We ran HSE on an Al_Sc center in ReO3-type scandium fluoride and found that its transition level above valence band (+1/0) is 0.61 eV and its transition level below conduction band (+1/0) is 8.19 eV.
When the vanadium self-interstitial in α-vanadium pentoxide [Pmmn] is calculated with r²SCAN+rVV10 with HSE06 band edges (remark: further charges may be stable), the transition level above valence band (+5/+4) is 0.86 eV, the transition level below conduction band (+5/+4) is 2.40 eV, the transition level above valence band (+4/+3) is 1.36 eV and the transition level below conduction band (+4/+3) is 1.90 eV.
When a V_O center in yttrium niobate [C2/m] (on the 4i (0.13, 0, 0.97) site) is calculated with r²SCAN with HSE06 band edges (remark: further charges may be stable; By its imaginary polar vibration the perfect crystal would distort at 0 K, and these numbers are for the undistorted form), the transition level above valence band (+2/+1) is 4.05 eV and the transition level above valence band (+1/0) is 4.07 eV.
When interstitial Y in Y2(CN2)3 [R-3c] is calculated with HSE, the transition level above valence band (+3/+1) is 2.99 eV, the transition level below conduction band (+3/+1) is 2.24 eV, the transition level above valence band (+1/-1) is 4.04 eV, the transition level below conduction band (+1/-1) is 1.19 eV, the transition level above valence band (-1/-3) is 4.59 eV and the transition level below conduction band (-1/-3) is 0.64 eV.
When a Si_Al center in ScAl3C3 [P63/mmc] (on the 2c lattice site with fractional coordinates 1/3, 2/3, 0.25) is calculated with HSE (remark: further charges may be stable), the transition level above valence band (+1/0) is 0.74 eV and the transition level below conduction band (+1/0) is 0.00 eV.
When a V_Al center in InAl2P3 [Cc] (4a (0.0, 0.25, 0.5)) is calculated with r²SCAN with HSE06 band edges, the transition level above valence band (-2/-3) is 1.62 eV and the transition level below conduction band (-2/-3) is 0.70 eV.
When a Lu_i center in Lu6WO12 [R-3] is calculated with DD-RSH-CAM (remark: further charges may be stable), the transition level above valence band (+3/+2) is 3.46 eV and the transition level below conduction band (+3/+2) is 2.11 eV.
We ran HSE on the vanadium self-interstitial in IrV3O9 [C2/c] and found that its transition level above valence band (+2/+1) is 0.30 eV and its transition level below conduction band (+2/+1) is 1.37 eV.
We ran HSE on Sn on Te's site in Te2SO7 [Pmn21] (remark: further charges may be stable) and found that its transition level above valence band (0/-2) is 3.13 eV and its transition level below conduction band (0/-2) is 1.83 eV.
We ran HSE on a V_Al center in Al2CS [P-4m2] (remark: further charges may be stable) and found that its transition level above valence band (+2/+1) is 0.34 eV, its transition level below conduction band (+2/+1) is 0.84 eV, its transition level above valence band (+1/0) is 1.15 eV and its transition level below conduction band (+1/0) is 0.04 eV.
We ran r²SCAN+rVV10 with HSE06 band edges on a Cl_As center in zinc-blende indium arsenide [F-43m] and found that its transition level above valence band (+2/+1) is 0.41 eV, its transition level below conduction band (+2/+1) is 0.01 eV, its transition level above valence band (+1/0) is 0.42 eV and its transition level below conduction band (+1/0) is 0.00 eV.
We ran r²SCAN with HSE06 band edges on a Ni_Cu center in bismuth copper oxyselenide [P4/nmm] and found that its transition level above valence band (+1/0) is 0.88 eV, its transition level below conduction band (+1/0) is 0.25 eV, its transition level above valence band (0/-1) is 1.08 eV and its transition level below conduction band (0/-1) is 0.05 eV.
When Br on Se's site in YPSe3S [P-1] (site 2i at 0.43 0.26 0.38) is calculated with r²SCAN+rVV10 with HSE06 band edges, the transition level above valence band (+1/0) is 1.18 eV, the transition level below conduction band (+1/0) is 0.97 eV, the transition level above valence band (0/-1) is 1.37 eV and the transition level below conduction band (0/-1) is 0.78 eV.
When V_In-P_In in zinc-blende indium phosphide is calculated with r²SCAN (remark: P_In–v_In(+1) can rearrange into a lower defect; P_In–v_In can rearrange into a lower defect), the transition level above valence band (+1/0) is 0.04 eV.
We ran r²SCAN with HSE06 band edges on a Cr_Zr center in Bi2ZnZrO6 [R3] and found that its transition level above valence band (+2/+1) is 1.46 eV, its transition level below conduction band (+2/+1) is 2.80 eV, its transition level above valence band (+1/0) is 1.53 eV, its transition level below conduction band (+1/0) is 2.72 eV, its transition level above valence band (0/-1) is 1.78 eV and its transition level below conduction band (0/-1) is 2.48 eV.
We ran HSE on a C_P center in ordered Cd0.5Zn0.5GeP2 [I-4] and found that its transition level above valence band (+1/0) is 0.00 eV, its transition level below conduction band (+1/0) is 1.84 eV, its transition level above valence band (0/-1) is 0.03 eV and its transition level below conduction band (0/-1) is 1.82 eV.
When Li on Mg's site in LiMg4Os2H13 [P63/mmc] (site 4f at 1/3 2/3 0.55) is calculated with HSE, the transition level above valence band (+1/-1) is 1.34 eV and the transition level below conduction band (+1/-1) is 3.25 eV.
When a H_i center in calcium metagermanate [P-1] is calculated with DD-RSH-CAM, the transition level above valence band (+1/-1) is 5.70 eV and the transition level below conduction band (+1/-1) is 1.57 eV.
When Nb on Zr's site next to a vacancy of Zr in monoclinic ZrO2 [P21/c] is calculated with HSE, the transition level above valence band (-3/-4) is 4.65 eV and the transition level below conduction band (-3/-4) is 0.55 eV.
When a Ga_Sb center in tetragonal double perovskite Sr2GaSbO6 is calculated with r²SCAN with HSE06 band edges, the transition level above valence band (-1/-2) is 1.32 eV and the transition level below conduction band (-1/-2) is 1.91 eV.
When Pr on Ba's site in BaSi7N10 [Pc] is calculated with HSE (remark: 4f levels left out), the transition level above valence band (-2/-3) is 4.69 eV and the transition level below conduction band (-2/-3) is 0.58 eV.
When an O_i center in yttrium orthoaluminate perovskite is calculated with HSE (remark: further charges may be stable), the transition level above valence band (+1/0) is 0.82 eV, the transition level below conduction band (+1/0) is 6.61 eV, the transition level above valence band (0/-2) is 3.89 eV and the transition level below conduction band (0/-2) is 3.54 eV.
When an Al_Ti center in Al4TiO8 [C2/m] is calculated with r²SCAN with HSE06 band edges (remark: further charges may be stable), the transition level above valence band (0/-1) is 1.76 eV and the transition level below conduction band (0/-1) is 2.41 eV.
When a Sn_In center in CuAuIn2S4 [Fmm2] is calculated with r²SCAN with HSE06 band edges, the transition level above valence band (+1/0) is 1.36 eV, the transition level below conduction band (+1/0) is 0.39 eV, the transition level above valence band (0/-1) is 1.55 eV and the transition level below conduction band (0/-1) is 0.20 eV.
When N on O's site in Ba5SrO6 [C2/m] (site 4i at 0.26 0 0.75) is calculated with r²SCAN with HSE06 band edges, the transition level above valence band (0/-1) is 2.23 eV and the transition level below conduction band (0/-1) is 1.25 eV.
When an Y_Sr center in SrLaSbTe [R3m] is calculated with r²SCAN+rVV10 with HSE06 band edges, the transition level above valence band (+1/0) is 0.90 eV and the transition level below conduction band (+1/0) is 0.01 eV.
We ran HSE on O_i-H_i in diamond cubic silicon [Fd-3m] and found that its transition level above valence band (+1/-1) is 0.71 eV and its transition level below conduction band (+1/-1) is 0.44 eV.
We ran HSE on a F_Se center in ordered Sb2Se0.75S2.25 [P-1] (on the 2i (0.27, 0.3, 0.29) site) and found that its transition level above valence band (+1/-1) is 1.30 eV and its transition level below conduction band (+1/-1) is 0.38 eV.
When a Cl_S center in Ta2PdS6 [C2/m] (on the 4i (0.34, 0, 0.46) site) is calculated with HSE, the transition level above valence band (+1/0) is 0.29 eV and the transition level below conduction band (+1/0) is 0.02 eV.
When O on C's site next to a vacancy of C in 3C-SiC [F-43m] is calculated with HSE, the transition level above valence band (+4/+3) is 0.31 eV, the transition level below conduction band (+4/+3) is 1.91 eV, the transition level above valence band (+3/+2) is 0.40 eV, the transition level below conduction band (+3/+2) is 1.83 eV, the transition level above valence band (+2/+1) is 1.39 eV and the transition level below conduction band (+2/+1) is 0.84 eV.
We ran r²SCAN+rVV10 with HSE06 band edges on a H_i center in ordered GaSb0.75As0.25 [P-43m] (remark: further charges may be stable) and found that its transition level above valence band (+1/-1) is 0.45 eV and its transition level below conduction band (+1/-1) is 0.01 eV.
When C on O's site in alpha-PbO2-type GeO2 [Pbcn] is calculated with HSE (remark: further charges may be stable), the transition level above valence band (+1/0) is 2.17 eV, the transition level below conduction band (+1/0) is 1.81 eV, the transition level above valence band (0/-1) is 3.23 eV and the transition level below conduction band (0/-1) is 0.75 eV.